{"compound": "Y2ScGaN4", "space_group": "Pmmm", "method": "r2SCAN", "unit cell volume (8 atoms) [Å³]": 102.8}
{"compound": "TiFePt2", "space_group": "I4/mmm", "method": "r2SCAN-L", "unit cell volume (Z = 2) [Å³]": 116.8}